Computed values

r2SCAN meta-GGA predicts that Ba5(BO3)3(CN) (space group C2221) has a nearest neighbours (C–N) of 1.17 Å, a nearest neighbours (B–O) of 1.38 Å and a nearest neighbours (Ba–O) of 2.56 Å.

r²SCAN+U gives NaUF5·H2O (space group P21/c) a nearest neighbours (O–H) of 0.97 Å, a nearest neighbours (H–F) of 1.84 Å, a nearest neighbours (U–F) of 2.17 Å and a nearest neighbours (Na–F) of 2.27 Å.

r2SCAN meta-GGA gives BaZnSiO4 (space group Cm) a nearest neighbours (Si–O) of 1.63 Å, a nearest neighbours (Zn–O) of 1.92 Å and a nearest neighbours (Ba–O) of 2.59 Å.

r2SCAN meta-GGA predicts that Cs2GeO3 (space group P21/c) has a nearest neighbours (Ge–O) of 1.73 Å and a nearest neighbours (Cs–O) of 2.90 Å.

r²SCAN+rVV10 gives C16H8F4N2 (space group C2/c) a nearest neighbours (C–H) of 1.08 Å, a nearest neighbours (C–F) of 1.34 Å, a nearest neighbours (C–N) of 1.34 Å and a nearest neighbours (C–C) of 1.38 Å.

r2SCAN meta-GGA predicts that Bi2GaTaO7 (space group Imma) has a nearest neighbours (Ta–O) of 1.98 Å, a nearest neighbours (Ga–O) of 2.01 Å and a nearest neighbours (Bi–O) of 2.23 Å.

r2SCAN meta-GGA predicts that CuPt4S8 (space group R-3m) has a nearest neighbours (Pt–S) of 2.38 Å and a nearest neighbours (Cu–S) of 2.52 Å.

r²SCAN+U+rVV10 predicts that Ba2MnCl6 (space group P21/c) has a nearest neighbours (Mn–Cl) of 2.49 Å and a nearest neighbours (Ba–Cl) of 3.09 Å.

r2SCAN meta-GGA gives Ce2HfNbN5 (space group Cmc21) a nearest neighbours (Nb–N) of 1.92 Å, a nearest neighbours (Hf–N) of 2.13 Å and a nearest neighbours (Ce–N) of 2.32 Å.

r2SCAN meta-GGA gives Ho3InN (space group Pm-3m) a nearest neighbours (Ho–N) of 2.38 Å and a nearest neighbours (Ho–In) of 3.37 Å.

r2SCAN meta-GGA gives Zr4Co2N (space group Fd-3m) a nearest neighbours (Zr–N) of 2.27 Å and a nearest neighbours (Zr–Co) of 2.64 Å.

r2SCAN meta-GGA predicts that La2Rh4PtGe3 (space group P-4m2) has a nearest neighbours (Rh–Ge) of 2.42 Å, a nearest neighbours (Rh–Pt) of 2.61 Å and a nearest neighbours (La–Rh) of 3.16 Å.